Calculated properties

tetragonal K2MgSnPo4 in I-42m, no. 121 | r²SCAN shifted to the HSE06 gap with spin–orbit coupling | RI (long-wavelength limit): 2.98 | high-frequency relative permittivity: 8.85 | index of refraction n for 589 nm light: 2.64 | birefringence Δn at long wavelengths: 0.422 | birefringence Δn at 589 nm: 0.124 | direct absorption edge (α = 1 μm⁻¹): 1.32 eV
triclinic CsReH2Cl8 in P-1, no. 2 | r²SCAN+rVV10 shifted to the HSE06 gap | RI (long-wavelength limit): 2.14 | high-frequency relative permittivity: 4.57 | index of refraction n for 589 nm light: 1.98 | birefringence Δn at long wavelengths: 0.574 | birefringence Δn at 589 nm: 0.536 | direct absorption edge (α = 1 μm⁻¹): 1.28 eV
triclinic C44H28LiN4 in P-1, no. 2 | r²SCAN+rVV10 shifted to the HSE06 gap | RI (long-wavelength limit): 2.21 | high-frequency relative permittivity: 4.87 | index of refraction n for 589 nm light: 3.73 | birefringence Δn at long wavelengths: 0.724 | birefringence Δn at 589 nm: 2.727
YInTe2 in P2/m | r²SCAN+rVV10 shifted to the HSE06 gap | RI (long-wavelength limit): 3.21 | high-frequency relative permittivity: 10.3 | index of refraction n for 589 nm light: 4.10 | birefringence Δn at long wavelengths: 0.406 | birefringence Δn at 589 nm: 1.008 | direct absorption edge (α = 1 μm⁻¹): 1.67 eV
FrMn(HSO4)(SO4)·2H2O in P1 | r²SCAN+U shifted to the HSE06 gap | RI (long-wavelength limit): 1.56 | high-frequency relative permittivity: 2.43 | index of refraction n for 589 nm light: 1.57 | birefringence Δn at long wavelengths: 0.026 | birefringence Δn at 589 nm: 0.026 | νd: 76
triclinic C38H22Br2N2O6Zn in P-1, no. 2 | r²SCAN+rVV10 shifted to the HSE06 gap | RI (long-wavelength limit): 1.95 | high-frequency relative permittivity: 3.79 | index of refraction n for 589 nm light: 2.23 | birefringence Δn at long wavelengths: 0.447 | birefringence Δn at 589 nm: 1.006 | direct absorption edge (α = 1 μm⁻¹): 2.27 eV
orthorhombic Li2ScO2F in Pmmn, no. 59 | r²SCAN shifted to the HSE06 gap | RI (long-wavelength limit): 1.76 | high-frequency relative permittivity: 3.09 | index of refraction n for 589 nm light: 1.78 | birefringence Δn at long wavelengths: 0.052 | birefringence Δn at 589 nm: 0.056 | νd: 48
monoclinic Cs7Fe4Te8 in Cc, no. 9 | r²SCAN+rVV10 shifted to the HSE06 gap | RI (long-wavelength limit): 2.40 | high-frequency relative permittivity: 5.74 | index of refraction n for 589 nm light: 2.61 | birefringence Δn at long wavelengths: 0.021 | birefringence Δn at 589 nm: 0.167 | direct absorption edge (α = 1 μm⁻¹): 1.51 eV
orthorhombic C8H2Cl2N2O2 in Pnma, no. 62 | r²SCAN+rVV10 shifted to the HSE06 gap | RI (long-wavelength limit): 1.89 | high-frequency relative permittivity: 3.57 | index of refraction n for 589 nm light: 2.01 | birefringence Δn at long wavelengths: 0.610 | birefringence Δn at 589 nm: 0.770 | νd: 7.4
triclinic C17H14ClFN2O in P-1, no. 2 | r²SCAN+rVV10 shifted to the HSE06 gap | RI (long-wavelength limit): 1.81 | high-frequency relative permittivity: 3.29 | index of refraction n for 589 nm light: 1.89 | birefringence Δn at long wavelengths: 0.311 | birefringence Δn at 589 nm: 0.408 | νd: 13
monoclinic CaAtCl in C2/m, no. 12 | r²SCAN+rVV10 shifted to the HSE06 gap | RI (long-wavelength limit): 1.92 | high-frequency relative permittivity: 3.67 | index of refraction n for 589 nm light: 1.97 | birefringence Δn at long wavelengths: 0.025 | birefringence Δn at 589 nm: 0.031 | νd: 23
BaSrZnSe3 in Pnma | r²SCAN+rVV10 shifted to the HSE06 gap | RI (long-wavelength limit): 2.36 | high-frequency relative permittivity: 5.57 | index of refraction n for 589 nm light: 2.51 | birefringence Δn at long wavelengths: 0.037 | birefringence Δn at 589 nm: 0.044 | direct absorption edge (α = 1 μm⁻¹): 2.76 eV
rhombohedral Rh2S3 in R-3, no. 148 | r²SCAN shifted to the HSE06 gap | RI (long-wavelength limit): 4.52 | high-frequency relative permittivity: 20.4 | index of refraction n for 589 nm light: 3.95 | birefringence Δn at long wavelengths: 0.036 | birefringence Δn at 589 nm: 0.813 | direct absorption edge (α = 1 μm⁻¹): 0.99 eV
alpha′-Ga2S3 in Cc, no. 9 | r²SCAN shifted to the HSE06 gap | RI (long-wavelength limit): 2.34 | high-frequency relative permittivity: 5.47 | index of refraction n for 589 nm light: 2.45 | birefringence Δn at long wavelengths: 0.039 | birefringence Δn at 589 nm: 0.041 | νd: 16; vs measured: size of the birefringence 0.0239 (β, monoclinic, single crystal); Ga2S3 (γ, F-43m): electronic permittivity 5.8 (298 K, infrared reflectivity)
AlPS4 in I222 | r²SCAN+rVV10 shifted to the HSE06 gap | RI (long-wavelength limit): 2.09 | high-frequency relative permittivity: 4.37 | index of refraction n for 589 nm light: 2.15 | birefringence Δn at long wavelengths: 0.177 | birefringence Δn at 589 nm: 0.193 | νd: 25
tetragonal Sr2SnO4 in P42/ncm, no. 138 | r²SCAN shifted to the HSE06 gap | RI (long-wavelength limit): 1.86 | high-frequency relative permittivity: 3.44 | index of refraction n for 589 nm light: 1.89 | birefringence Δn at long wavelengths: 0.021 | birefringence Δn at 589 nm: 0.022 | νd: 40
triclinic Cs2TiTe2Se in P-1, no. 2 | r²SCAN+rVV10 shifted to the HSE06 gap | RI (long-wavelength limit): 2.23 | high-frequency relative permittivity: 4.97 | index of refraction n for 589 nm light: 2.51 | birefringence Δn at long wavelengths: 0.327 | birefringence Δn at 589 nm: 0.632 | direct absorption edge (α = 1 μm⁻¹): 1.74 eV
monoclinic Na4CuAgP2 in C2/m, no. 12 | r²SCAN shifted to the HSE06 gap | RI (long-wavelength limit): 2.92 | high-frequency relative permittivity: 8.52 | birefringence Δn at long wavelengths: 0.795 | birefringence Δn at 589 nm: 0.992 | direct absorption edge (α = 1 μm⁻¹): 1.68 eV
tetragonal Pd2OCl2 in I41/amd, no. 141 | r²SCAN shifted to the HSE06 gap | RI (long-wavelength limit): 2.31 | high-frequency relative permittivity: 5.34 | index of refraction n for 589 nm light: 2.51 | birefringence Δn at long wavelengths: 0.207 | birefringence Δn at 589 nm: 0.275 | direct absorption edge (α = 1 μm⁻¹): 2.73 eV
rhombohedral Na4BaBi2 in R-3m, no. 166 | r²SCAN+rVV10 shifted to the HSE06 gap | RI (long-wavelength limit): 3.22 | high-frequency relative permittivity: 10.3 | index of refraction n for 589 nm light: 4.50 | birefringence Δn at long wavelengths: 0.065 | birefringence Δn at 589 nm: 1.205 | direct absorption edge (α = 1 μm⁻¹): 0.74 eV
triclinic BeSe2O5 in P-1, no. 2 | r²SCAN+rVV10 shifted to the HSE06 gap | RI (long-wavelength limit): 1.84 | high-frequency relative permittivity: 3.39 | index of refraction n for 589 nm light: 1.88 | birefringence Δn at long wavelengths: 0.204 | birefringence Δn at 589 nm: 0.229 | νd: 32
monoclinic SrAg2SiF8 in P2/m, no. 10 | r²SCAN shifted to the HSE06 gap | RI (long-wavelength limit): 1.51 | high-frequency relative permittivity: 2.28 | index of refraction n for 589 nm light: 1.52 | birefringence Δn at long wavelengths: 0.016 | birefringence Δn at 589 nm: 0.017 | νd: 70
orthorhombic In2SnS4 in Cmcm, no. 63 | r²SCAN shifted to the HSE06 gap | RI (long-wavelength limit): 3.22 | high-frequency relative permittivity: 10.4 | index of refraction n for 589 nm light: 3.88 | birefringence Δn at long wavelengths: 0.037 | birefringence Δn at 589 nm: 0.846 | direct absorption edge (α = 1 μm⁻¹): 1.60 eV
monoclinic C4H8Cl2NpO3 in C2/c, no. 15 | r²SCAN+rVV10 shifted to the HSE06 gap | RI (long-wavelength limit): 1.74 | high-frequency relative permittivity: 3.01 | index of refraction n for 589 nm light: 1.78 | birefringence Δn at long wavelengths: 0.029 | birefringence Δn at 589 nm: 0.072 | νd: 18
tetragonal NpCl4 in I41/amd, no. 141 | r²SCAN+rVV10 shifted to the HSE06 gap | RI (long-wavelength limit): 2.04 | high-frequency relative permittivity: 4.18 | index of refraction n for 589 nm light: 2.14 | birefringence Δn at long wavelengths: 0.109 | birefringence Δn at 589 nm: 0.139 | νd: 11
cubic Sr2MnTiO6 in Pm-3m, no. 221 | r²SCAN+U shifted to the HSE06 gap | RI (long-wavelength limit): 2.38 | high-frequency relative permittivity: 5.68 | index of refraction n for 589 nm light: 2.59 | direct absorption edge (α = 1 μm⁻¹): 2.45 eV | calculated blueshift of the absorption onset from the bandgap: 0.50 eV | direct absorption edge (α = 10 μm⁻¹): 2.84 eV
Cs3BiCl6 in C2/c | r²SCAN shifted to the HSE06 gap with spin–orbit coupling | RI (long-wavelength limit): 1.81 | high-frequency relative permittivity: 3.27 | index of refraction n for 589 nm light: 1.87 | birefringence Δn at long wavelengths: 0.016 | birefringence Δn at 589 nm: 0.018 | νd: 18; vs measured: refractive index 1.734 (at 589 nm, least principal value)
tetragonal Cs2InI5 in I4mm, no. 107 | r²SCAN shifted to the HSE06 gap with spin–orbit coupling | RI (long-wavelength limit): 1.93 | high-frequency relative permittivity: 3.73 | index of refraction n for 589 nm light: 2.07 | birefringence Δn at long wavelengths: 0.094 | birefringence Δn at 589 nm: 0.157 | direct absorption edge (α = 1 μm⁻¹): 2.31 eV
orthorhombic C7H8OS2 in Pca21, no. 29 | r²SCAN+rVV10 shifted to the HSE06 gap | RI (long-wavelength limit): 1.90 | high-frequency relative permittivity: 3.61 | index of refraction n for 589 nm light: 1.96 | birefringence Δn at long wavelengths: 0.111 | birefringence Δn at 589 nm: 0.138 | νd: 18
monoclinic NaNF in P21/c, no. 14 | r²SCAN shifted to the HSE06 gap | RI (long-wavelength limit): 1.35 | high-frequency relative permittivity: 1.83 | index of refraction n for 589 nm light: 1.36 | birefringence Δn at long wavelengths: 0.119 | birefringence Δn at 589 nm: 0.125 | νd: 74
monoclinic Li3TlIn2O6 in C2/m, no. 12 | r²SCAN shifted to the HSE06 gap | RI (long-wavelength limit): 2.01 | high-frequency relative permittivity: 4.03 | index of refraction n for 589 nm light: 2.07 | birefringence Δn at long wavelengths: 0.060 | birefringence Δn at 589 nm: 0.060 | νd: 21
monoclinic KSrInAs2 in C2/m, no. 12 | r²SCAN+rVV10 shifted to the HSE06 gap | RI (long-wavelength limit): 2.93 | high-frequency relative permittivity: 8.59 | index of refraction n for 589 nm light: 3.20 | birefringence Δn at long wavelengths: 0.296 | birefringence Δn at 589 nm: 0.197 | direct absorption edge (α = 1 μm⁻¹): 0.87 eV